Task: estimate the PBEsol+DMFT result for Pt5Ni4Co (space group P4/mmm) (+3.6% shear strain between [110] and [001]).
Answer: Sommerfeld parameter γ 83.61 mJ/(mol K²)